Simulation summary

crystal & symmetry & method & result \\
\hline
WRh3As5 & Pm & r2SCAN+rVV10 & unit-cell volume (72 atoms) 1205 Å³ \\
PtBr4 & P2/c & r2SCAN+rVV10 & unit cell volume (10 atoms) 274.9 Å³; volume per atom 27.49 Å³ \\
PtRuW$_{2}$ & Pmmm, No. 47 & MACE-MPA-0 (machine-learned potential) & conventional cell volume 61.42 Å³; number of formula units Z 1; volume per atom 15.36 Å³ \\
O3-RhNaO$_{2}$ & - & DFT-PBEsol & unit-cell volume (hexagonal axes) 129.2 Å³; number of formula units Z 3 \\
AuAg & Pm-3m & DFT (LDA) & unit cell volume 32.93 Å³; number of atoms in the cell 2 \\
Rb2Ag2GeS4 & Fddd & r2SCAN+rVV10 & unit-cell volume 1857 Å³; number of atoms in the cell 72 \\
Sn$_{4}$Rb$_{2}$TeCl$_{8}$ & I4/m, No. 87 & HSEsol & unit cell volume (Z = 2) 1023 Å³; volume per atom 34.11 Å³ \\
Ra2NpO2(PO4)2 & C2/m & r2SCAN+U & volume of the unit cell 495.3 Å³; number of formula units Z 2 \\